{"compound": "Ba3SnP3", "space_group": "P21/c", "system": "carbon-on-phosphorus substitution, at (0.17, 0.13, 0.43), Wyckoff 4e, for the growth condition that minimizes the defect's E_f", "method": "r²SCAN+rVV10 with HSE06 band edges", "formation energy with the Fermi level at midgap [eV]": 3.24}
{"compound": "ZnBeO2", "space_group": "I-42d", "method": "HSE06, on the structure from r²SCAN, of the electrons alone, at long wavelengths", "HSE06 birefringence": 0.019, "n_HSE06": 1.847}
{"compound": "Ga5N3Sb2", "space_group": "R3m", "method": "DFT-PBEsol", "calculated E_gap [eV]": 0.0}
{"compound": "W6MoCr", "space_group": "Cmmm", "method": "DFT-r2SCAN", "EFG tensor eigenvalue Vzz for Mo [×10²¹ V/m²]": 2.20, "Mo quadrupolar asymmetry parameter ηQ": 0.07, "abs(CQ) for Mo [MHz]": 1.17, "highest ν_NQR(Mo) [MHz]": 0.351, "EFG tensor eigenvalue Vzz for Cr [×10²¹ V/m²]": -0.17, "Cr quadrupolar asymmetry parameter ηQ": 0.04}
{"compound": "Mg2Zn2Al", "space_group": "P4/mbm", "method": "DFT-r2SCAN", "unscreened Drude plasma energy [eV]": 7.71, "smallest principal value of unscreened ħω_p [eV]": 7.26, "lowest plasmon excitation energy [eV]": 2.04, "width of the transparent window on the high-energy side of the plasmon [eV]": 0.00, "−Re(ε)/Im(ε) at a wavelength of 633 nm": 1.7, "αs (opaque sample) [%]": 18}
{"compound": "HfS3 (hafnium trisulfide)", "space_group": "P21/m", "method": "r²SCAN+D4", "net magnetization [μ_B/atom]": 0.0}
{"compound": "Sr2AuP", "space_group": "Fm-3m", "method": "WC", "calculated lowest direct band-gap energy E_dir [eV]": 0.884}
{"compound": "Ga(010) on W2C(111) (ζ-Fe2N structure)", "method": "r²SCAN+rVV10", "W_sep [J m⁻²]": 2.97, "θc [deg]": 0, "interfacial separation [Å]": 1.28}
{"compound": "TaP (tantalum phosphide)", "space_group": "I41md", "method": "DFT-r2SCAN", "root-mean-square displacement of Ta along one axis at 0 K [Å]": 0.026, "root-mean-square displacement of P along one axis at 0 K [Å]": 0.041}
{"compound": "MgRuAs", "space_group": "P-62m", "method": "DFT-r2SCAN", "remark": "metallic, and in good metals electrons carry most of the heat", "Pugh's ratio B/G": 2.34, "longitudinal speed of sound [km/s]": 5.62, "transverse sound velocity [km/s]": 2.94, "average sound speed v_avg [km/s]": 3.28, "Debye temperature [K]": 391, "glass limit of κ_lat [W/(m·K)]": 1.0}
{"compound": "a-HfAlOx (Hf:Al = 54:46)", "method": "r²SCAN+rVV10", "remark": "a learned potential made the glass", "mean Z*_Al [e]": 2.93, "mean Z*_Hf [e]": 4.76, "mean Z*_O [e]": -2.21}
{"compound": "MgPt2In", "space_group": "Pmm2", "method": "DFT-PBEsol", "lowest zone-center optical phonon frequency (negative if imaginary) [1/cm]": 38.11}